First-principles data

r²SCAN predicts that Sn₂(BF₄)F₃ [C2/c, #15] has a volume of the unit cell (Z = 4) of 637.6 Å³ and a volume per atom of 15.94 Å³.
r²SCAN gives copper cobalt tin sulfide [I4̄2m, #121] a volume of the unit cell (16 atoms) of 310.2 Å³.
LDA predicts that RbIn₂IBr₂ [I4/mmm, #139] has a volume of the unit cell of 444.2 Å³ and a number of atoms in the cell of 12.
r²SCAN gives Heusler Co₂TaAl a volume of the unit cell of 207.2 Å³, a number of formula units Z of 4 and a volume per atom of 12.95 Å³.
r²SCAN gives Dy₄MgBi₅ [P3m1, #156] a volume of the unit cell (10 atoms) of 322.0 Å³.
PBEsol gives zinc-blende tin carbide a volume of the unit cell of 127.6 Å³ and a number of atoms in the cell of 8.
LDA gives orthorhombic dicalcium silicide a volume of the unit cell of 305.0 Å³ and a number of atoms in the cell of 12.
HISS gives Sn3CdSSe3 [R3m] a volume of the unit cell (hexagonal axes, Z = 3) of 639.5 Å³.
r²SCAN gives aluminum niobate [P2/c, #13] a volume of the unit cell of 120.4 Å³ and a number of formula units Z of 2.
AM05 predicts that Cd4SeTe3 [Cm] has a volume of the unit cell (16 atoms) of 523.2 Å³.
MACE-MPA-0 (machine-learned potential) predicts that Co5Te6 [R-3] has a volume of the unit cell (hexagonal axes, Z = 3) of 630.9 Å³.
r²SCAN predicts that Pb₂CdSnS₄ [Imm2, #44] has a volume of the unit cell of 791.9 Å³ and a number of atoms in the cell of 32.